Bi2NiMnO6 (C2/c, monoclinic) by r2SCAN+U and PBEsol+U -> ωLO,max 639 cm⁻¹